Simulation summary

A (100)-oriented surface of GaPSe2S2 in P21/c, #14 (slab: large) was studied in the study of adsorption in HSE06+D4 (starting from r²SCAN+rVV10's structures), where its energy of adsorption of CO from the D4-corrected HSE06 hybrid functional equals -0.14 eV.